First-principles data

| compound | space group | functional | result |
|---|---|---|---|
| Hg8Cd15WSe16S8 | P1 | r2SCAN+rVV10 | unit-cell volume 1318 Å³; number of formula units Z 1; volume per atom 27.46 Å³ |
| Ni3IrAs3Se5 | P1 | DFT-r2SCAN | cell volume V 210.1 Å³; number of atoms in the cell 12 |
| LiTi8C7O2 | P-3m1 | DFT-r2SCAN | unit cell volume (18 atoms) 178.7 Å³; volume per atom 9.930 Å³ |
| Mg-Ni-In compound Mg2Ni3In | P63/mmc | DFT-r2SCAN | conventional cell volume 178.9 Å³; number of atoms in the cell 12; volume per atom 14.91 Å³ |
| Sn2PtS3Se3 | P3m1 | rev-vdW-DF2 | cell volume V 205.7 Å³; number of formula units Z 1 |
| Er-Mg-Hg compound Er3MgHg4 | Im-3m | DFT (LDA) | unit-cell volume 354.6 Å³; number of formula units Z 2 |
| Al5As4Sb | R-3m | PET-OMAD-S (machine-learned potential) | conventional cell volume (hexagonal axes, 30 atoms) 569.7 Å³ |
| FeCo3Au3 | Cm | EAM (force field) | volume of the conventional unit cell (Z = 2) 190.8 Å³; volume per atom 13.63 Å³ |
| CaPoF6 | P1 | DFT-r2SCAN | unit cell volume 120.3 Å³; number of atoms in the cell 8 |
| rubidium lithium yttrium fluoride (Rb2LiYF6) | Fm-3m | DFT-r2SCAN | unit-cell volume (40 atoms) 621.6 Å³ |
| Mg-Y-Zn-In compound MgYZn2In | I-4m2 | DFT-r2SCAN | unit cell volume 208.0 Å³; number of formula units Z 2 |
| rubidium potassium tantalum selenide (RbK2TaSe4) | I-42m | MACE-MPA-0 (machine-learned potential) | cell volume (16 atoms) 614.1 Å³ |
| Hf4Nb4InSn | Cmmm | DFT-r2SCAN | cell volume (20 atoms) 403.9 Å³ |
| CPN3 | I212121 | DFT-HSE06 | cell volume 362.0 Å³; number of atoms in the cell 20 |
| TbSI | Pca21 | DFT-PBE | unit cell volume (12 atoms) 347.8 Å³ |
| Ti3PoCl7 | P3m1 | r2SCAN+U+rVV10 | conventional cell volume (11 atoms) 290.0 Å³ |
| W2VC2Si | Cm | DFT-PBEsol | conventional cell volume (Z = 2) 135.9 Å³; volume per atom 11.32 Å³ |
| cesium silver palladium bromide (CsAgPdBr6) | F-43m | r2SCAN+rVV10 | unit cell volume 1148 Å³; number of formula units Z 4 |
| scandium rhodium palladium boride (ScRh2PdB) | Pmma | DFT-r2SCAN | cell volume 139.7 Å³; number of formula units Z 2 |
| titanium vanadium carbide (TiV2C2) | R-3m | r2SCAN+rVV10+SOC | unit cell volume (hexagonal axes) 157.5 Å³; number of formula units Z 3 |
| zirconium copper germanide (ZrCuGe) | Pnma | DFT-PBEsol | unit cell volume 189.1 Å³; number of atoms in the cell 12 |
| cesium potassium tin oxide (CsKSn2O3) | R-3m | r2SCAN+rVV10 | conventional cell volume (hexagonal axes) 487.2 Å³; number of formula units Z 3; volume per atom 23.20 Å³ |
| NaAl(PO4)F | C2/c | DFT-r2SCAN | unit cell volume 326.7 Å³; number of formula units Z 4 |
| RbLiZrF6 | P312 | PBEsol+U | volume of the unit cell 154.6 Å³; number of formula units Z 1; volume per atom 17.18 Å³ |
| WNbRuNi | P-1 | DFT-HSE06 | volume of the conventional unit cell 56.71 Å³; number of formula units Z 1 |
| Sc3CoAl3SiGe | P-6 | WC | cell volume V 147.3 Å³; number of atoms in the cell 9 |
| BaAlSiH | P3m1 | r2SCAN+rVV10 | unit cell volume (Z = 1) 83.88 Å³; volume per atom 20.97 Å³ |
| neodymium nickel arsenide (Nd4NiAs) | P4/mcc | DFT-PBE | unit-cell volume (Z = 2) 329.6 Å³ |
| Rh-Al-Ga compound Rh2AlGa | P21 | DFT-PBEsol | unit cell volume 109.9 Å³; number of formula units Z 2; volume per atom 13.74 Å³ |
| hafnium molybdenum titanium oxide (HfMo2TiO8) | P2/m | DFT-PBEsol | volume of the conventional unit cell 136.0 Å³; number of atoms in the cell 12 |
| SrBePH | P3m1 | DFT-r2SCAN | conventional cell volume (Z = 1) 61.40 Å³; volume per atom 15.35 Å³ |
| Ho6NiBi2 | P-62m | DFT-r2SCAN | unit cell volume (Z = 1) 243.8 Å³ |